1. CsCl-type cobalt monoaluminide: r²SCAN (remark: doubtful) mean magnitude of the group velocity on the Fermi surface 3.261 10⁵ m/s
2. ZrS (zirconium monosulfide) [#129]: GGA-PBE (remark: doubtful) mean magnitude of the group velocity on the Fermi surface 4.716 10⁵ m/s
3. hcp Rb [P63/mmc]: r²SCAN (remark: doubtful) mean magnitude of the group velocity on the Fermi surface 7.548 10⁵ m/s
4. AgCuSn2 [#156]: GGA-PBEsol (remark: doubtful) mean magnitude of the group velocity on the Fermi surface 9.110 10⁵ m/s
5. CuAl2 [I4/mmm]: PBE+SOC (remark: doubtful) mean magnitude of the group velocity on the Fermi surface 10.26 10⁵ m/s
6. Ag (metallic silver): GGA-PBEsol mean magnitude of the group velocity on the Fermi surface 14.12 10⁵ m/s, ħω_p (directional average) 9.204 eV, direction-averaged ρλ 8.348 10⁻¹⁶ Ω m² [experimental value: plasma energy 9.2 eV (optical constants)]
7. β-MgPd3 [#221]: r²SCAN (remark: doubtful) mean magnitude of the group velocity on the Fermi surface 3.708 10⁵ m/s
8. NiCu2Ag [#123]: GGA-PBEsol (remark: doubtful) mean magnitude of the group velocity on the Fermi surface 4.889 10⁵ m/s
9. L12 YIn3, (001)-plane biaxial strain: -1.5%: GGA-PBE (remark: doubtful) mean magnitude of the group velocity on the Fermi surface 7.183 10⁵ m/s
10. TiWCN [P4/mmm]: PW91 (remark: doubtful) mean magnitude of the group velocity on the Fermi surface 6.859 10⁵ m/s
11. Al (aluminium): GGA-PBEsol (remark: doubtful) mean magnitude of the group velocity on the Fermi surface 14.46 10⁵ m/s
12. L12 Ag3Au [#221], in the unit cell of Ag3In: RPBE mean magnitude of the group velocity on the Fermi surface 10.26 10⁵ m/s
13. α-Ta2C [P-3m1], +3% uniaxial strain along [0001], other dimensions held: r²SCAN (remark: doubtful) mean magnitude of the group velocity on the Fermi surface 4.285 10⁵ m/s
14. hcp Zn [P63/mmc]: GGA-PBE mean magnitude of the group velocity on the Fermi surface 13.88 10⁵ m/s, ħω_p (directional average) 9.048 eV, intraband plasma frequency ω_p (E ∥ ab) 8.466 eV, bare c-axis plasma frequency ω_p,c 10.11 eV, direction-averaged ρλ 9.366 10⁻¹⁶ Ω m², resistivity–mean free path product in the basal plane 10.38 10⁻¹⁶ Ω m² [experimental value: plasma energy 10 eV, plasma energy 10.01 eV]
15. AgAl [#164]: rSCAN (remark: doubtful) mean magnitude of the group velocity on the Fermi surface 7.180 10⁵ m/s
16. Ag3Sn [#221]: DFT-LDA (remark: doubtful) mean magnitude of the group velocity on the Fermi surface 11.82 10⁵ m/s
17. L12 Ni3Ge, +0.8% axial strain in the [111] direction: GGA-PBEsol mean magnitude of the group velocity on the Fermi surface 1.626 10⁵ m/s, ħω_p (directional average) 1.749 eV, intraband plasma frequency ω_p (E ∥ ab) 1.756 eV, bare c-axis plasma frequency ω_p,c 1.734 eV, direction-averaged ρλ 26.07 10⁻¹⁶ Ω m², resistivity–mean free path product in the basal plane 25.79 10⁻¹⁶ Ω m²
18. kotulskite (palladium monotelluride) [#194]: GGA-PBE (remark: doubtful) mean magnitude of the group velocity on the Fermi surface 4.825 10⁵ m/s
19. L12 TiPd3, -0.8% axial strain in the [001] direction: DFT-LDA mean magnitude of the group velocity on the Fermi surface 2.611 10⁵ m/s, strain energy 0.543 meV per atom, uniaxial stress σ (positive in tension) -1.580 GPa
20. WC-type zirconium monotelluride: GGA-PBE mean magnitude of the group velocity on the Fermi surface 2.761 10⁵ m/s
21. CoAgAl [#107], +1.6% axial strain in the [001] direction: rev-vdW-DF2 mean magnitude of the group velocity on the Fermi surface 4.498 10⁵ m/s, strain energy 0.767 meV per atom, uniaxial stress σ (positive in tension) 1.066 GPa
22. B11 TiAg [#129]: GGA-PBEsol (remark: doubtful) mean magnitude of the group velocity on the Fermi surface 2.571 10⁵ m/s
23. HfZrN2 [#187]: r²SCAN (remark: doubtful) mean magnitude of the group velocity on the Fermi surface 4.709 10⁵ m/s
24. WSi [#221]: PW91 (remark: doubtful) mean magnitude of the group velocity on the Fermi surface 4.486 10⁵ m/s